Ba2CoTaSe6 (barium cobalt tantalum selenide) (P-3m1, No. 164) by r2SCAN+rVV10 => magnetic moment 0.00 μB/formula unit
MnAl2Ge (Cmcm) by DFT (r2SCAN) => magnetic moment 0.00 μB/formula unit
InMoO3 (indium molybdenum oxide) (P-1, No. 2) by DFT (r2SCAN) => magnetic moment 0.00 μB/formula unit
Ca2In4As3P (P3m1) by r2SCAN+rVV10 => magnetic moment 0.00 μB/formula unit
PbI2 (Fm-3m) by r2SCAN+rVV10 => magnetic moment 0.00 μB/formula unit
intermetallic FeCo4Pt (P6/mmm, No. 191) by PBEsol+SOC => magnetic moment 9.68 μB/formula unit
Nb2Mo3Te10 (niobium molybdenum telluride) (C2/m, No. 12) by r2SCAN+D4 => magnetic moment 0.00 μB/formula unit
Cu2Mo2O5 (Pmma) by r2SCAN+rVV10 => magnetic moment 0.01 μB/formula unit